DFT results

crystal; space group; functional; result; lab value
NaLa(SO4)2; P-1; r²SCAN; "hull distance 0.0 meV/atom; cohesive energy 5.07 eV per atom; density ρ 3.90 g/cm3"; -
HgFe2Cl8; C2/m; r²SCAN+U+rVV10; "hull distance 71 meV/atom; density ρ 3.37 g/cm3; formation energy with SOC -0.902 eV per atom"; -
K3NaRe2O9; P63/mmc; r²SCAN; "hull distance 0.0 meV/atom; cohesive energy 4.97 eV per atom; density ρ 4.89 g/cm3; formation energy with SOC -2.005 eV per atom"; -
K2AtBr; #166; r²SCAN+rVV10; "hull distance 11 meV/atom; density ρ 3.79 g/cm3; formation energy with SOC -1.664 eV per atom"; -
C10H6O2S2; #14; r²SCAN+rVV10; "hull distance 273 meV/atom; cohesive energy 5.23 eV per atom; density ρ 1.67 g/cm3"; -
C6H7Cl2N; P-1; r²SCAN+rVV10; "hull distance 189 meV/atom; cohesive energy 4.57 eV per atom; density ρ 1.63 g/cm3"; -
Ga2Se3; #14; r²SCAN+rVV10; "hull distance 31 meV/atom; cohesive energy 3.50 eV per atom; density ρ 4.78 g/cm3"; Ga2Se3 (phase not stated): cohesive energy = 3.37 eV per atom (heats of formation)
CeSc2WO8; #65; r²SCAN; "hull distance 67 meV/atom; cohesive energy 6.83 eV per atom; density ρ 5.94 g/cm3; formation energy with SOC -3.266 eV per atom"; -